Simulation summary

DFT-r2SCAN predicts that LiAgV2O4F4 [P2/c, no. 13] has an electron density of states mass of 23 m_e, an effective density of conduction states at 300 K of 2.8e+21 per cm³, a distance to the next conduction band of 0.00 eV, a hole mass of 22 m_e, a hole density of states mass of 21 m_e and an effective density of valence states at 300 K of 2.5e+21 per cm³.
DFT-r2SCAN gives the (015) surface of CoNi2 [Immm] a surface energy of 2.47 J/m².
DFT-r2SCAN predicts that Ni4Pd7Zn [P4/mmm, no. 123] has a density of 10.74 g/cm³, an energy above competing phases of 46 meV/atom, a cohesive energy of 4.15 eV/atom and a states at Fermi level of 1.11 per eV per atom.
DFT-r2SCAN predicts that Sr2Ru2NiIrAs4 [C222, no. 21] (-3.6% (010) biaxial strain) has a volume of 19.2 Å³ per atom.
DFT-r2SCAN gives Ba2CuZn [P63/mmc, no. 194] a lattice constant a of 4.508 Å and a lattice constant c of 17.16 Å.
DFT-r2SCAN predicts that Ba4PtSn11O16 [Pm, no. 6] has a net moment of 0.00 μB per atom.
r2SCAN and r2SCAN+rVV10 gives Cu2MoS4 [P-42m, no. 111] a highest polar longitudinal frequency of 471 cm-1.
r2SCAN+rVV10 gives K2Ac2US6 [C2/m, no. 12] a volume of 31.8 Å³ per atom.